DFT results

HSE06 + spin-orbit coupling predicts that rhombohedral GST124 (R3m) has a carrier concentration n = p in the undoped material at 300 K of 8e+18 cm^-3, a carrier concentration n = p in the undoped material at 600 K of 2e+19 cm^-3 and a carrier concentration n = p in the undoped material at 900 K of 4.2e+19 cm^-3.